First-principles data

Compound; Space group; Functional; Net moment [μB/formula unit]
tetragonal strontium platinum arsenide (SrPt2As2); I4/mmm, No. 139; DFT-r2SCAN; 0.00
tetragonal Al2CoIr2MnZr2; P-4m2, No. 115; PBEsol+SOC; 0.00
trigonal lithium manganese plutonium oxide (LiMnPuO6); P-31c, No. 163; DFT-r2SCAN; 4.00
VTcN; P4/nmm; DFT-r2SCAN; 0.00